{"compound": "trigonal NbReSeTe3", "space_group": "P3m1", "method": "rVV10", "cell volume (6 atoms) [Å³]": 155.5}
{"compound": "willemite-II Si3N4", "method": "MS2", "cell volume (Z = 4) [Å³]": 266.7, "volume per atom [Å³]": 9.525}
{"compound": "trigonal ZrNb2Te6", "space_group": "P-31m", "method": "optB88-vdW", "cell volume [Å³]": 255.2, "number of atoms in the cell": 9}
{"compound": "Fe3Ni3Pt8In2", "space_group": "Fmm2", "method": "MACE-MPA-0 (machine-learned potential)", "cell volume [Å³]": 947.0, "number of atoms in the cell": 64}
{"compound": "P2Se5", "space_group": "P21/c", "method": "revTPSS", "cell volume (28 atoms) [Å³]": 788.8, "volume per atom [Å³]": 28.17}
{"compound": "Mg3NiO4", "space_group": "Pm-3m", "method": "rigid-ion Morse (force field)", "cell volume (8 atoms) [Å³]": 75.53}
{"compound": "C40 VGe2", "space_group": "P6_422", "method": "r²SCAN", "cell volume (Z = 3) [Å³]": 130.0, "volume per atom [Å³]": 14.44}
{"compound": "Sc8ZrN6", "space_group": "R-3", "method": "MACE-MPA-0 (machine-learned potential)", "cell volume (hexagonal axes) [Å³]": 643.9, "number of formula units Z": 3}
{"compound": "orthorhombic FrNdZnSe3", "space_group": "Cmcm", "method": "r²SCAN+rVV10", "cell volume [Å³]": 765.6, "number of atoms in the cell": 24, "volume per atom [Å³]": 31.90}
{"compound": "monoclinic Ge8SnSi", "space_group": "Cm", "method": "r²SCAN", "cell volume [Å³]": 471.9, "number of formula units Z": 2}
{"compound": "2H-CdI2", "space_group": "P-3m1", "method": "rev-vdW-DF2", "cell volume (3 atoms) [Å³]": 108.2}
{"compound": "M-YTaO4", "space_group": "C2/c", "method": "PET-OMAD-S (machine-learned potential)", "cell volume [Å³]": 289.8, "number of atoms in the cell": 24, "volume per atom [Å³]": 12.07}
{"compound": "monoclinic SnSi7", "space_group": "Pm", "method": "GGA-PBEsol", "cell volume (8 atoms) [Å³]": 172.7}
{"compound": "cubic SrSnO3", "method": "MACE-MPA-0+D3(BJ) (machine-learned potential)", "cell volume (Z = 1) [Å³]": 68.08}
{"compound": "monoclinic Cu5ScO4", "space_group": "P2_1/c", "method": "r²SCAN", "cell volume (Z = 8) [Å³]": 1041}
{"compound": "orthorhombic RbPtH2", "space_group": "Cmcm", "method": "GGA-PBEsol", "cell volume (16 atoms) [Å³]": 320.5}